Computed values

Zn<sub>3</sub>Au<sub>3</sub>Mg<sub>2</sub> (Amm2, no. 38), constrained to the Mg<sub>2</sub>Ir<sub>3</sub>Zn<sub>3</sub> lattice
functional: DFT-r2SCAN
density of states N(E) averaged over approximately E<sub>F</sub> ± 0.2 eV: 0.209 states/eV per atom

ScAlSe3 (Pnma), treated as non-magnetic
functional: r²SCAN+rVV10
density: 4.25 g/cm³
cohesive energy per atom: 4.66 eV/atom

Ni4IrPt3 (C2/m)
functional: DFT-r2SCAN
computed band-gap energy: 0.00 eV

AuScS<sub>2</sub> (P3m1, no. 156)
functional: DFT-HSE06
computed band-gap energy: 2.26 eV

CaK<sub>2</sub>I<sub>4</sub> (Pbam, no. 55)
functional: r²SCAN+rVV10
computed minimum direct band gap: 4.29 eV
computed E<sub>g</sub>^SOC: 4.03 eV

wolframite TaInO<sub>4</sub> (P2/c, no. 13), -3% [100] uniaxial strain, lateral dimensions fixed
functional: vdW-DF2
remark: doubtful
hole conductivity effective mass (directional harmonic mean): 2.109 mₑ

AlZn<sub>4</sub>Cu<sub>4</sub> (I4/mmm, no. 139)
functional: DFT-r2SCAN
V/N: 12.8 Å³/atom

C5H10N2O (Cc)
functional: r²SCAN+rVV10
E above hull: 93 meV/atom
cohesive energy per atom: 4.42 eV/atom
density: 1.23 g/cm³